DFT results

With DFT (r2SCAN), we obtain for Mn2GaCr3S8 (R-3m) a mean electron mass of 0.59 electron masses.